| compound | space group | functional | lattice constant a [Å] | lattice parameter b [Å] | c lattice constant [Å] | mass density [g cm⁻³] | average nearest-neighbour interatomic distance [Å] |
|---|---|---|---|---|---|---|---|
| CoGeV | Pnma | r2SCAN | 6.022 | 3.633 | 6.902 | 8.029 | 2.375 |